Crystal, Symmetry, System, Functional, Result
In2Ga2As3Sb, P3m1, "+1.6% uniaxial strain along [1-100], other dimensions held", DFT (PBEsol), minimum optical phonon frequency ω_min at the Γ point (imaginary modes negative) 28.52 cm-1
δ-AuSn, P63/mmc, -, GAM, electronic DOS in a window of about ±0.2 eV centered on the Fermi energy 0.382 states/eV per atom; average band velocity magnitude at EF 10.73 10⁵ m/s
Sc₂WO₆, "P2₁2₁2₁, orthorhombic", -, HSE06 hybrid DFT, calculated bandgap energy 4.60 eV
Mg₆Sn₂Ge, "Immm, orthorhombic", -, r2SCAN meta-GGA, phonon contribution to the Helmholtz free energy (T = 50 K) 32 meV/atom; phonon contribution to the Helmholtz free energy (T = 100 K) 29 meV/atom; phonon contribution to the Helmholtz free energy (T = 200 K) 11 meV/atom; phonon contribution to the Helmholtz free energy (T = 298 K) -17 meV/atom; phonon contribution to the Helmholtz free energy (T = 600 K) -147 meV/atom; phonon contribution to the Helmholtz free energy (T = 1000 K) -378 meV/atom